Computed values

## Na2Au3Cd14 [R-3m]
r²SCAN results
unit cell volume (hexagonal axes, Z = 3): 1252 Å³

## Sc4Ga4O11 [P1]
r2SCAN+rVV10 results
unit cell volume (19 atoms): 198.0 Å³

## BaZnCu [P-6m2]
HSE06 results
unit cell volume: 82.88 Å³
number of formula units Z: 1

## W3Se5S [Cmc21]
r²SCAN results
unit cell volume: 767.9 Å³
number of atoms in the cell: 36
volume per atom: 21.33 Å³

## BaMg4AuZn2 [R-3m]
r²SCAN results
unit cell volume (hexagonal axes): 580.1 Å³
number of formula units Z: 3

## Sc8AsPS4 [Amm2]
PBEsol results
unit cell volume (Z = 2): 514.6 Å³

## KCdSbBr5Cl [P1]
PET-OMAD-S (machine-learned potential) results
unit cell volume: 307.8 Å³
number of formula units Z: 1

## Bi2AsP5S12 [Pm]
r2SCAN+D3(BJ) results
unit cell volume (20 atoms): 440.9 Å³

## ZrHf2Se6 [P-31m]
rev-vdW-DF2 results
unit cell volume: 224.4 Å³
number of atoms in the cell: 9

## NbTaCSi [Pmm2]
PBE results
unit cell volume (Z = 1): 58.33 Å³

## AgAuB2O4 [C2]
MACE-MPA-0+D3(BJ) (machine-learned potential) results
unit cell volume: 206.2 Å³
number of formula units Z: 2

## TiIn3 [I4/mmm]
r²SCAN results
unit cell volume (Z = 2): 168.1 Å³